Simulation summary

## ThZr3 (Pm-3m)
r2SCAN+rVV10 results
ρ_calc: 8.41 g/cc
energy relative to the most stable decomposition products: 88 meV atom⁻¹
cohesive energy: 5.99 eV/atom
electronic DOS g(EF): 1.15 per eV per atom